Computed values

| formula | space group | case | functional | result |
|---|---|---|---|---|
| BaF₆Ru | #166 | - | GW (G₀W₀@r2SCAN) | calculated direct band gap 3.56 eV; quasiparticle residue at the top of the valence band 0.76; Z(CBM) 0.76 |
| Cu₂GaSiY | #107 | - | r²SCAN | density of electronic states at εF 0.30 per eV per atom |
| Ag₂Mg₁₅Sr₂ | #166 | - | r²SCAN | CIELAB lightness L* 91; a* value 0.00; color parameter b* 0.00; metric chroma C*ab 0.00 |
| Cu₂IrMn₃Si₆ | #12 | - | HSE | wavenumber of the lowest-lying optical phonon at the Brillouin zone centre (negative if imaginary) 95.60 cm-1 |
| As₄Ca₂HfZr | #10 | - | HISS | wavenumber of the lowest-lying optical phonon at the Brillouin zone centre (negative if imaginary) 76.70 cm-1 |
| L10 GaMn | #123 | - | r²SCAN | bulk modulus K 101 GPa |
| AgTe5 | Cmcm | (100) surface | r2SCAN+rVV10 | work function φ 4.97 eV |
| In₂PtSr₈ | #12 | - | r²SCAN | density of electronic states at εF 0.71 per eV per atom |